Ba2GaNbO6 (P4/mmm), -2.4% uniaxial strain along [100]; GW (G₀W₀@PBEsol); calculated smallest direct gap 2.813 eV
monoclinic Y2RhCu (P21/m); r2SCAN; incompressibility 82 GPa
amorphous Si23.5Al15.7O41.4N19.5; r²SCAN+rVV10 (remark: a learned potential made the glass); Cahill–Pohl κ_min at 300 K 1.4 W/mK; Cahill–Pohl κ_min in the high-temperature limit 1.8 W/mK; longitudinal sound velocity v_l 7.91 km/s; transverse speed of sound 4.45 km/s
tetragonal zinc aluminate (P-42m), lattice parameters set to CdAl2O4 values; PBEsol; avg. NN distance r_NN 1.854 angstrom; average of the 4 shortest interatomic distances from the Zn site 2.097 angstrom
Sr2Au9Zn3 (C222); r2SCAN; ρ × λ (worst axis) 19.3 ×10⁻¹⁶ Ω m²
monoclinic K2Pb3I8 (C2/m); r²SCAN+rVV10; calculated direct band gap 3.23 eV; calculated band gap with SOC 2.34 eV
rhombohedral ordered Ba0.5Sr0.5SeO4 (R-3); r2SCAN; Se–O nearest-neighbor distance 1.65 angstrom; Sr–O nearest-neighbor distance 2.55 angstrom; Ba–O nearest-neighbor distance 2.92 angstrom
InSb2S4Cl (C2/m), Ho on Sb's site, site 4i at 0.2 0 0.1, in the growth that favours it most; r²SCAN+rVV10 with HSE06 band edges (remark: further charges may be stable); formation energy (E_F = E_g/2) 0.85 eV
Rb2BrClF8 (Immm); r²SCAN shifted to the HSE06 gap; energy at which direct absorption first reaches 1 per micrometre 5.76 eV; calculated blueshift of the absorption onset from the bandgap 0.68 eV; energy at which direct absorption first reaches 10 per micrometre 6.46 eV; coefficient of direct absorption for 589 nm light 0.00 per μm; limiting efficiency of a 0.5-micrometre-thick solar cell based on the direct absorption spectrum 0.0 %
amorphous Si-Al-O (cation ratio Si:Al = 69:31); r²SCAN+rVV10 (remark: a learned potential made the glass); mass per unit volume 2.371 g/cm^3; Young's modulus of elasticity 73.488 GPa; average number of nearest neighbors per cation 4.048; average bond length d_avg 1.663 angstrom; per-atom formation energy -2.985 eV atom⁻¹
rhombohedral ordered CdSe0.2S0.8 (R3m); r²SCAN+rVV10; Pugh's ductility index (B/G) 3.89; longitudinal sound velocity 4.06 km/s; shear sound velocity 1.78 km/s; average sound velocity 2.00 km/s; T_D 202 K; amorphous limit of the lattice thermal conductivity 0.49 W/mK
monoclinic BaLaN4 (C2); r2SCAN; unscreened Drude plasma frequency ħω_p 4.61 eV; minimum unscreened plasma energy over polarizations 2.49 eV; position of the lowest plasmon resonance 2.84 eV; extent of the optically clear region above the plasmon energy 0.00 eV; plasmonic FOM (−Re ε/Im ε) at 633 nm 2.2; solar absorptance at zero transmittance 39 %
monoclinic Cs2MgNp2S6 (C2/m); r²SCAN+rVV10; b-axis hole mass m_h,b 12 m_0; m_h* (7° from a) 29 m_0
monoclinic PbNi3(P2O7)2 (P21/c); r²SCAN+U; d ln M/d ln V 0.00; bulk modulus under hydrostatic loading 105 GPa
AgGeSiP3 (Cm), electrons; HSE06 with spin–orbit coupling; highest power factor normalised by the relaxation time at 300 K with a Seebeck coefficient of magnitude no less than 100 microvolts per K 12 ×10¹⁰ W/(m K² s); highest power factor normalised by the relaxation time at 600 K with a Seebeck coefficient of magnitude no less than 100 microvolts per K 49 ×10¹⁰ W/(m K² s)
Zr3TaS8 (R-3m), sheet, 3 layers; rVV10; cleaving energy 0.4 J m⁻²